{"formula": "TlSe-type indium(II) telluride", "xc": "r2SCAN+rVV10", "states at the Fermi level [per eV per atom]": 0.024}
{"formula": "CaZn₃Si", "sg": "Imma", "xc": "DFT-r2SCAN", "mean Bader charge (Ca) [e]": 1.38, "mean Bader charge (Zn) [e]": -0.17, "mean Bader charge (Si) [e]": -0.88}
{"formula": "BaAu₂S₂", "sg": "I4₁/amd", "xc": "r2SCAN+rVV10", "mean phonon frequency (Ba) [cm-1]": 80, "mean phonon frequency (Au) [cm-1]": 69, "mean phonon frequency (S) [cm-1]": 264}
{"formula": "W₃VS₇Te", "sg": "P3m1", "case": "neutral S monovacancy (site 4 of 7), supercell of 36 atoms", "xc": "r2SCAN+D3(BJ)", "density of states within about 0.4 eV of the Fermi level [states/eV per atom]": 0.144, "spin polarisation near the Fermi level [%]": -40.25, "net spin moment of the cell [μB]": 2.672, "largest spin moment on one atom [μB]": 0.810}
{"formula": "NbW₂AgAl₅", "sg": "C2", "case": "(100) in-plane biaxial strain of -1%", "xc": "DFT-PBEsol", "remark": "doubtful: it relaxed to a cell whose proportions differ from the given one's by over 8%", "density of states within about 0.2 eV of the Fermi level [states/eV per atom]": 0.550, "energy relative to the unstrained cell [meV/atom]": 1.760, "mean in-plane stress, positive in tension [GPa]": -1.732}
{"formula": "Mg₂Cu₄SiGeS₆Se₂", "sg": "Cm", "case": "under an applied pressure of 5 GPa", "xc": "OFR2", "hole mass (harmonic mean over directions) [m_e]": 0.536}
{"formula": "osarsite (OsAsS)", "sg": "P21/c", "xc": "r2SCAN+rVV10", "density [g/cm³]": 10.11, "energy above competing phases [meV/atom]": -45, "cohesive energy [eV/atom]": 5.37, "observed": "density 10.03 g/cm³ (arsenopyrite type, 298 K, X-ray density)"}
{"formula": "MgTiAu4", "sg": "Cmmm", "xc": "HSE12", "calculated band gap [eV]": 0.0}
{"formula": "In₃AlSb₄", "sg": "R3m", "xc": "DFT-PBEsol", "lowest optical phonon at the zone centre (negative if imaginary) [cm⁻¹]": 28.13, "mean lattice thermal conductivity at 300 K [W/(m K)]": 9.235, "lattice thermal conductivity across the c axis at 300 K [W/(m K)]": 10.28, "mean lattice thermal conductivity at 300 K with a single isotope of each element [W/(m K)]": 9.293}
{"formula": "In₅N₂As₂Sb", "sg": "R3m", "case": "+2% strain applied along the [0001] axis", "xc": "DFT-r2SCAN", "mean transverse strain [%]": -0.510}
{"formula": "YIr3Si2", "sg": "P6/mmm", "xc": "DFT-r2SCAN", "states at the Fermi level per eV per atom of its element (Y 4d)": 0.20, "states at the Fermi level per eV per atom of its element (Ir 5d)": 0.30, "states at the Fermi level per eV per atom of its element (Si 3p)": 0.20}
{"formula": "CsK₂In₃Cl₆", "sg": "C2/m", "xc": "r2SCAN+rVV10 shifted to the HSE06 gap", "refractive index at long wavelengths": 1.87, "electronic permittivity": 3.51, "refractive index at 589 nm": 1.94, "birefringence at long wavelengths": 0.020, "birefringence at 589 nm": 0.023, "Abbe number": 17}
{"formula": "amorphous Se₇₃As₂₇", "xc": "r2SCAN+rVV10", "remark": "a learned potential made the glass; this method failed its lab check; its conductivities tend to be low", "Allen-Feldman thermal conductivity (100 K) [W/(m K)]": 0.130, "Allen-Feldman thermal conductivity (150 K) [W/(m K)]": 0.137, "Allen-Feldman thermal conductivity (200 K) [W/(m K)]": 0.140, "Allen-Feldman thermal conductivity (250 K) [W/(m K)]": 0.142, "Allen-Feldman thermal conductivity (400 K) [W/(m K)]": 0.144, "Allen-Feldman thermal conductivity (500 K) [W/(m K)]": 0.144}
{"formula": "CaBi₂O₅", "sg": "P2₁/c", "xc": "DFT-r2SCAN", "energy above hull [meV/atom]": 118, "cohesive energy [eV/atom]": 4.17, "density [g/cm³]": 6.12, "formation energy with spin-orbit coupling [eV/atom]": -1.453}
{"formula": "Hf₅RuZn₄", "sg": "P4/mmm", "xc": "DFT-r2SCAN", "states at Fermi level with spin-orbit coupling [per eV per atom]": 0.27, "cohesive energy with spin-orbit coupling [eV/atom]": 4.56}
{"formula": "Rb₃SiTe₃", "sg": "C2/m", "xc": "r2SCAN+rVV10 shifted to the HSE06 gap", "refractive index at 589 nm (at 51° from c)": 2.27, "refractive index at 589 nm (along b)": 2.37, "refractive index at 589 nm (at 25° from a)": 2.39}
{"formula": "Th₂Te₃Se", "sg": "P2₁/m", "xc": "r2SCAN+rVV10", "shear modulus [GPa]": 32, "Young's modulus [GPa]": 85}
{"formula": "CaFeF4", "sg": "I4/mcm", "xc": "r2SCAN+U", "electron density of states mass [m_e]": 4.6, "effective density of conduction states at 300 K [per cm³]": 2.5e+20, "distance to the next conduction band of its spin [eV]": 0.32, "hole density of states mass [m_e]": 33, "effective density of valence states at 300 K [per cm³]": 4.8e+21, "distance to the next valence band of its spin [eV]": 1.33}
{"formula": "Ba₂Ta₂S₇", "sg": "C2/m", "xc": "DFT-HSE06", "calculated band gap [eV]": 2.8}
{"formula": "La₂ZnTi₂O₈", "sg": "P4̄m2", "case": "n-type conduction", "xc": "HSE06+SOC", "Seebeck coefficient at 900 K (doping 1e+18 per cm³) [μV/K]": -662, "Seebeck coefficient at 900 K (doping 1e+19 per cm³) [μV/K]": -464, "Seebeck coefficient at 900 K (doping 1e+20 per cm³) [μV/K]": -266, "Seebeck coefficient at 900 K (doping 1e+21 per cm³) [μV/K]": -81}
{"formula": "amorphous HfO₂-Al₂O₃-La₂O₃-TiO₂ (25.2 mol% TiO₂, 13.2 mol% Al₂O₃ and 12.6 mol% La₂O₃, balance HfO₂)", "xc": "r2SCAN+rVV10", "remark": "a learned potential made the glass; this method failed its lab check; its conductivities tend to be low", "Allen-Feldman thermal conductivity (100 K) [W/(m K)]": 0.382, "Allen-Feldman thermal conductivity (150 K) [W/(m K)]": 0.542, "Allen-Feldman thermal conductivity (200 K) [W/(m K)]": 0.665, "Allen-Feldman thermal conductivity (250 K) [W/(m K)]": 0.756, "Allen-Feldman thermal conductivity (400 K) [W/(m K)]": 0.905, "Allen-Feldman thermal conductivity (500 K) [W/(m K)]": 0.952}
{"formula": "TiNiZn₂", "sg": "F4̄3m", "xc": "DFT-r2SCAN", "volume [Å³/atom]": 13}
{"formula": "La6AuIn2", "sg": "P-62m", "xc": "DFT-r2SCAN", "resistivity times mean free path along worst axis [×10⁻¹⁶ Ω m²]": 43.6, "spin polarisation of current [%]": 10}
{"formula": "Ni2Si", "sg": "Pnma", "case": "dilute Sb solute", "xc": "DFT-r2SCAN", "remark": "it replaces Si; with a chemical potential of -1.27 eV for the replaced atom", "heat of solution from its element [eV]": 0.91}
{"formula": "Y₂GaAlN₄", "sg": "C2/m", "xc": "DFT-r2SCAN", "volume [Å³/atom]": 12}
{"formula": "BaBiSb", "sg": "Cmcm", "xc": "r2SCAN+rVV10", "field gradient Vzz (Ba) [×10²¹ V/m²]": -1.74, "field gradient's asymmetry (Ba)": 0.38, "quadrupole coupling size (Ba) [MHz]": 9.92, "highest NQR line (Ba) [MHz]": 5.08, "field gradient Vzz (Bi) [×10²¹ V/m²]": -97.3, "field gradient's asymmetry (Bi)": 0.10}
{"formula": "Mn₂Ti₃O₈", "sg": "C2/m", "xc": "r2SCAN+U", "Curie Weiss temperature [K]": -2.7}
{"formula": "indium gallium zinc oxide (InGaZnO₄)", "sg": "P2/m", "case": "pair made of interstitial F and interstitial H, atomically ordered alloy", "xc": "PBE0", "transition level above valence band (+1/0) [eV]": 0.94}
{"formula": "Co₂TaGa (111)", "sg": "Fm3̄m", "xc": "DFT-r2SCAN", "work function [eV]": 4.8}
{"formula": "CsDyMnBr₆", "sg": "P312", "xc": "DFT-HSE06", "remark": "4f levels left out", "calculated band gap [eV]": 4.9}
{"formula": "SnGe₃S₄", "sg": "Pm", "case": "evaluated at temperature T = 600 K", "xc": "r2SCAN+rVV10", "median speed (heat carriers along the worst direction) [km/s]": 1.6, "median lifetime (heat carriers along the worst direction) [ps]": 14}
{"formula": "Ag₂MgSiTe₄", "sg": "I4̄2m", "case": "n-type conduction", "xc": "r2SCAN+SOC", "remark": "The undoped crystal's own electrons and holes change the coefficient by 10 μV/K or more up to 10¹⁸ per cm³ at 900 K, and the second set's often at heavier doping and lower temperature too. Those values hang on the gap, and on giving electrons and holes the same relaxation time. r2SCAN usually makes a gap too narrow. HSE06 gives these bands a gap of 1.22 eV", "highest power factor over relaxation time (300 K) [×10¹⁰ W/(m K² s)]": 5.6, "highest power factor over relaxation time (600 K) [×10¹⁰ W/(m K² s)]": 17, "highest power factor over relaxation time (900 K) [×10¹⁰ W/(m K² s)]": 30}